First-principles data

orthorhombic TlCu$_{2}$O$_{2}$ in Imma, No. 74; DFT (r2SCAN); band gap pressure coefficient: 7.8 meV/GPa; calculated band gap volume deformation potential: -0.47 eV; calculated volume deformation potential of the minimum direct band gap: -1.21 eV; fractional change in magnetic moment per fractional change in volume: -0.03; incompressibility K: 59.7 GPa
triclinic C$_{5}$H$_{18}$N$_{2}$O$_{21}$Se$_{6}$V$_{3}$ in P1, No. 1; r²SCAN+U+rVV10; band gap pressure coefficient: -16.5 meV/GPa; calculated band gap volume deformation potential: 0.53 eV; calculated volume deformation potential of the minimum direct band gap: 0.56 eV; fractional change in magnetic moment per fractional change in volume: 0.13; incompressibility K: 32.0 GPa
monoclinic Bi$_{2}$CoMnO$_{6}$ in C2/c, No. 15; r²SCAN+U; band gap pressure coefficient: 17.0 meV/GPa; calculated band gap volume deformation potential: -2.18 eV; calculated volume deformation potential of the minimum direct band gap: -2.95 eV; fractional change in magnetic moment per fractional change in volume: 0.24; incompressibility K: 128 GPa
monoclinic TlSbSe$_{2}$ in P2$_{1}$/m, No. 11; r²SCAN+rVV10; band gap pressure coefficient: -57.2 meV/GPa; calculated band gap volume deformation potential: 1.77 eV; calculated volume deformation potential of the minimum direct band gap: 1.88 eV; incompressibility K: 30.9 GPa